First-principles data

Q: What does r2SCAN+rVV10 give for Hg(ClO4)2·6H2O (P-3m1)?
A: The DOS effective mass m<sub>d</sub>* of the conduction band is 0.85 m₀, the conduction band effective density of states N<sub>c</sub> at room temperature is 2e+19 cm⁻³, the energy separation to the next conduction band is 2.51 eV, the hole eff. mass is 17 m₀, the hole density-of-states effective mass is 20 m₀ and the effective density of states in the valence band at room temperature is 2.2e+21 cm⁻³.

Q: What does r2SCAN meta-GGA give for Nd<sub>4</sub>Si<sub>3</sub>S<sub>12</sub> (R3c)?
A: The DOS effective mass m<sub>d</sub>* of the conduction band is 2.7 m₀, the conduction band effective density of states N<sub>c</sub> at room temperature is 1.1e+20 cm⁻³, the energy separation to the next conduction band is 0.36 eV, the hole eff. mass is 2.7 m₀, the hole density-of-states effective mass is 3.2 m₀ and the effective density of states in the valence band at room temperature is 1.5e+20 cm⁻³.